tetragonal MgSnSb$_2$ (I-42d), carriers: electrons
functional: a thermal average over PBEsol's bands (fitted to HSE06's, with spin-orbit coupling)
electron conductivity effective mass (HSE06): 0.262 m0

orthorhombic Bi$_2$O$_2$S (Pnnm)
functional: a thermal average over PBEsol's bands (fitted to HSE06's, with spin-orbit coupling)
electron conductivity effective mass (HSE06): 0.244 m0
hole conductivity effective mass (HSE06 bands): 0.960 m0

monoclinic Be$_2$Si$_2$Sb$_3$P (C2)
functional: a thermal average over PBEsol's bands (fitted to HSE06's, with spin-orbit coupling)
electron conductivity effective mass (HSE06): 0.426 m0
hole conductivity effective mass (HSE06 bands): 0.297 m0